DFT results

r²SCAN predicts that hexagonal GaBaC3 [P6/mmm] has a total magnetic moment of 0.00 μB/formula unit.
HSE predicts that MnPdPtO6 [P312] (remark: another spin order may be lower) has a total magnetic moment of 3.00 μB/formula unit.
HSE predicts that BaYbLuNiO5 [Imm2] (remark: 4f moments left out; another spin order may be lower) has a total magnetic moment of 2.00 μB/formula unit.
r2SCAN+rVV10 predicts that orthorhombic LiO3 [Cmcm] has a total magnetic moment of 0.00 μB/formula unit.
GGA-PBE gives Sr2CrReO6 [Fm-3m] (remark: doubtful) a total magnetic moment of 1.0 μB/formula unit.
GGA-PBE predicts that tetragonal ZnCN2 [I-42d] has a total magnetic moment of 0.00 μB/formula unit.
r2SCAN+rVV10 predicts that trigonal PtSeS [P3m1] has a total magnetic moment of 0.00 μB/formula unit.
r²SCAN gives cubic NiBaH3 [Pm-3m] a total magnetic moment of 0.18 μB/formula unit.
r2SCAN+rVV10 gives HgSbP [C2] a total magnetic moment of 0.00 μB/formula unit.
r²SCAN gives Ba2BiTaO6 [C2/m] a total magnetic moment of 0.00 μB/formula unit.
PBEsol+SOC predicts that cubic Cu4AuEr [F-43m] (remark: other calculations of this phase find no net moment) has a total magnetic moment of 2.48 μB/formula unit.
GGA-PBE gives rhombohedral AgCl6 [R-3] a total magnetic moment of 0.00 μB/formula unit.
r2SCAN+rVV10 gives tetragonal Ga6CoK [P4/mmm] a total magnetic moment of 0.00 μB/formula unit.
r²SCAN gives rhombohedral Zr2HfUC4 [R3m] a total magnetic moment of 0.00 μB/formula unit.
GGA-PBEsol predicts that tetragonal Co3Li2 [P4/nmm] (remark: the magnetic order is undecided) has a total magnetic moment of 0.00 μB/formula unit.
r2SCAN+rVV10 predicts that monoclinic Zn3Se3·8H2O [P2_1] has a total magnetic moment of 0.00 μB/formula unit.